Simulation summary

When Mg4Ag3Al (P4/mmm, tetragonal) is calculated with r2SCAN meta-GGA, the unscreened Drude ħω_p is 7.28 eV, the minimum principal-axis bare plasma energy ħω_p,min is 7.11 eV, the first (lowest) plasmon energy is 9.46 eV, the plasmonic figure of merit −ε′/ε″ at 633 nm is 1.5, the solar absorptance of an opaque sample is 18 % and the T_vis of a 10 nm film is 20 %. We ran r2SCAN meta-GGA on NbPd2Zn3 (P4/mmm, tetragonal) and found that its unscreened Drude ħω_p is 5.00 eV, its minimum principal-axis bare plasma energy ħω_p,min is 4.26 eV, its first (lowest) plasmon energy is 15.27 eV, its plasmonic figure of merit −ε′/ε″ at 633 nm is 0.49, its solar absorptance of an opaque sample is 37 % and its T_vis of a 10 nm film is 31 %. When SrCa2LaSe4 (P2/m, monoclinic) is calculated with r2SCAN+rVV10, the unscreened Drude ħω_p is 3.12 eV, the minimum principal-axis bare plasma energy ħω_p,min is 2.92 eV, the first (lowest) plasmon energy is 1.27 eV, the interband threshold energy E_ib is 1.41 eV, the photon-energy span of the clear window above the plasmon is 0.14 eV and the solar absorptance of an opaque sample is 74 %. We ran r2SCAN meta-GGA on Zr2Co (Pnma, orthorhombic) and found that its unscreened Drude ħω_p is 3.20 eV, its minimum principal-axis bare plasma energy ħω_p,min is 2.54 eV, its first (lowest) plasmon energy is 16.64 eV, its solar absorptance of an opaque sample is 44 %, its T_vis of a 10 nm film is 18 % and its bandwidth of hyperbolic dispersion is 0.00 eV. When SrAgAl2Si (Imm2, orthorhombic) is calculated with r2SCAN meta-GGA, the unscreened Drude ħω_p is 4.32 eV, the minimum principal-axis bare plasma energy ħω_p,min is 2.99 eV, the first (lowest) plasmon energy is 13.49 eV, the interband threshold energy E_ib is 0.33 eV, the solar absorptance of an opaque sample is 48 % and the T_vis of a 10 nm film is 24 %. When CaYRhGe2 (C2/m, monoclinic) is calculated with r2SCAN meta-GGA, the unscreened Drude ħω_p is 3.14 eV, the minimum principal-axis bare plasma energy ħω_p,min is 1.75 eV, the first (lowest) plasmon energy is 14.95 eV, the solar absorptance of an opaque sample is 50 %, the T_vis of a 10 nm film is 31 % and the bandwidth of hyperbolic dispersion is 0.00 eV. When L12 Fe3Ge is calculated with r2SCAN meta-GGA, the unscreened Drude ħω_p is 5.40 eV, the first (lowest) plasmon energy is 18.64 eV, the plasmonic figure of merit −ε′/ε″ at 633 nm is 0.33, the solar absorptance of an opaque sample is 38 %, the T_vis of a 10 nm film is 23 % and the average interband ε₂ between 800 and 2500 nm is 32. We ran r2SCAN meta-GGA on Ti3WCo2 (P4/mmm, tetragonal) and found that its unscreened Drude ħω_p is 4.65 eV, its minimum principal-axis bare plasma energy ħω_p,min is 3.70 eV, its first (lowest) plasmon energy is 14.74 eV, its solar absorptance of an opaque sample is 42 %, its T_vis of a 10 nm film is 19 % and its bandwidth of hyperbolic dispersion is 0.00 eV.